Calculated properties

At the DFT (r2SCAN) level, barium peroxide in Pnma shows a unit-cell volume of 199.9 Å³, a number of formula units Z of 4 and a volume per atom of 16.66 Å³. At the DFT (r2SCAN) level, Hf5O12Rb4 in P-3m1 shows a unit-cell volume (21 atoms) of 308.1 Å³ and a volume per atom of 14.67 Å³. According to PET-OMat-S (machine-learned potential), CNTi4 in I-4m2 has a unit-cell volume (12 atoms) of 157.6 Å³. At the r2SCAN+rVV10 level, Li2P2Zr in P-3m1 shows a unit-cell volume (Z = 1) of 84.65 Å³. According to DFT (r2SCAN), CuNZr3 in Cmcm has a unit-cell volume (20 atoms) of 331.4 Å³. According to hybrid DFT (HSE06), LaMnSi2 in Cmcm (remark: doubtful) has a unit-cell volume (16 atoms) of 321.0 Å³ and a volume per atom of 20.06 Å³. At the WC level, magnesium oxide in P4_2/mnm shows a unit-cell volume (8 atoms) of 101.7 Å³. At the PET-MAD-S 1.6 (machine-learned potential) level, Ag2Au2Mg3 in R-3m shows a unit-cell volume (hexagonal axes) of 371.8 Å³, a number of formula units Z of 3 and a volume per atom of 17.71 Å³.